Simulation summary

Crystal & Space group & Case & Method & Remark & S (900 K, doping 1e+18 cm⁻³) [μV/K] & S (900 K, doping 1e+19 cm⁻³) [μV/K] & S (900 K, doping 1e+20 cm⁻³) [μV/K] & S (900 K, doping 1e+21 cm⁻³) [μV/K] \\
\hline
Ge1 S4 Sr2 & P21/m & electron transport & HSE06+SOC & - & -682 & -485 & -291 & -124 \\
N2 O3 Ti3 & Cmcm & holes in the valence band & HSE06+SOC & - & 639 & 442 & 252 & 116 \\
gallium vanadate & I-4 & electron transport & HSE06+SOC & - & -730 & -532 & -335 & -153 \\
O4 Sn1 Zr1 & I-4m2 & holes in the valence band & r2SCAN+SOC & - & 913 & 715 & 517 & 322 \\
Ba2 La1 O6 Ta1 & C2/m & holes in the valence band & r2SCAN+SOC & - & 878 & 679 & 481 & 284 \\
N1 Sb1 Sr3 & P63/mmc & holes in the valence band & HSE06+SOC & - & 505 & 312 & 154 & 67 \\
ordered InAs0.875P0.125 & F-43m & holes in the valence band & HSE06+SOC & - & 17 & 402 & 238 & 98 \\
Co1 Si1 Ta1 & Pnma & electron transport & HSE06+SOC & - & -1 & -1 & -3 & -21 \\
ordered Sn0.25Ge0.5Si0.25 & I-42d & holes in the valence band & r2SCAN+SOC & The undoped crystal's own electrons and holes change the coefficient by 10 μV/K or more up to 10¹⁸ per cm³ at 600 K and up to 10¹⁹ at 900 K, and the second set's often at heavier doping and lower temperature too. Those values, of which some even have their sign reversed, hang on the gap, and on giving electrons and holes the same relaxation time. r2SCAN usually makes a gap too narrow. HSE06 gives these bands a gap of 0.92 eV & -28 & 337 & 213 & 87 \\
HgSnS & Cmcm & holes & r2SCAN+SOC & The undoped crystal's own electrons and holes change the coefficient by 10 μV/K or more up to 10²⁰ per cm³ at 300 K, up to 10²⁰ at 600 K and up to 10²⁰ at 900 K, and the second set's often at heavier doping and lower temperature too. Those values, of which some even have their sign reversed, hang on the overlap, and on giving electrons and holes the same relaxation time. r2SCAN can close a real gap. HSE06 gives these bands no gap & -12 & -11 & -1 & 46 \\
La1 O12 Y7 & C2/c & electron transport & r2SCAN+SOC & - & -623 & -426 & -239 & -99 \\
AgBi2S3Cl & P21/m & holes & r2SCAN+SOC & The undoped crystal's own electrons and holes change the coefficient by 10 μV/K or more up to 10¹⁸ per cm³ at 600 K and up to 10¹⁹ at 900 K, and the second set's often at heavier doping and lower temperature too. Those values hang on the gap, and on giving electrons and holes the same relaxation time. r2SCAN usually makes a gap too narrow. HSE06 gives these bands a gap of 1.16 eV & 235 & 518 & 357 & 160 \\